Q: What does rev-vdW-DF2 give for GeNS₃ in R3̄, No. 148?
A: The volume of the unit cell (hexagonal axes) is 533.1 Å³, the number of atoms in the cell is 30 and the volume per atom is 17.77 Å³.

Task: estimate the r²SCAN+rVV10 result for Ag₄NaF₅ in I4/m, No. 87.
Answer: volume of the unit cell 267.4 Å³, number of atoms in the cell 20 and volume per atom 13.37 Å³

Q: What does DFT (r2SCAN) give for Ta₂Ba₃Si₂N₈ in Pca2₁, No. 29?
A: The volume of the unit cell is 1036 Å³ and the number of formula units Z is 4.

Q: What does r²SCAN+rVV10 give for MnMgS₂ in R3̄m, No. 166?
A: The volume of the unit cell (hexagonal axes, 12 atoms) is 208.4 Å³.

Q: What does DFT (PBEsol) give for Zn₂CdMgSe₄ in Cm, No. 8?
A: The volume of the unit cell is 394.1 Å³ and the number of formula units Z is 2.

Q: What does DFT-LDA give for Ga₂Al₃NPAs₃ in Cm, No. 8?
A: The volume of the unit cell (20 atoms) is 380.6 Å³ and the volume per atom is 19.03 Å³.

Q: What does DFT (r2SCAN) give for Pb₂Mg₂Ba in I4/mmm, No. 139?
A: The volume of the unit cell is 311.5 Å³ and the number of formula units Z is 2.

Task: estimate the DFT (PBEsol) result for AuBa in Pnma, No. 62.
Answer: volume of the unit cell 255.3 Å³, number of formula units Z 4 and volume per atom 31.92 Å³

Q: What does DFT (PBE) give for AlSi₃As in Cc, No. 9?
A: The volume of the unit cell is 441.8 Å³, the number of atoms in the cell is 20 and the volume per atom is 22.09 Å³.

Q: What does DFT (PBEsol) give for hexaindium heptasulfide in P2₁/m, No. 11?
A: The volume of the unit cell is 587.2 Å³, the number of formula units Z is 2 and the volume per atom is 22.59 Å³.

Task: estimate the DFT (r2SCAN) result for ZnMg₃Li in Cmcm, No. 63.
Answer: volume of the unit cell 374.8 Å³ and number of atoms in the cell 20

Task: estimate the DFT (PBEsol) result for diiron boride in I4/mcm, No. 140.
Answer: volume of the unit cell (Z = 4) 103.4 Å³

Q: What does HISS give for ScLuB₄ in Pmmm, No. 47?
A: The volume of the unit cell is 63.12 Å³ and the number of formula units Z is 1.

Task: estimate the DFT (r2SCAN) result for Ag₃HfSc₄ in P4/mmm, No. 123.
Answer: volume of the unit cell 166.0 Å³ and number of atoms in the cell 8

Q: What does SCAN give for Sc4AsS4 in I4/m?
A: The volume of the unit cell (18 atoms) is 363.8 Å³ and the volume per atom is 20.21 Å³.

Q: What does DFT (r2SCAN) give for AgLiF₄ in Pbcm, No. 57?
A: The volume of the unit cell is 284.6 Å³ and the number of atoms in the cell is 24.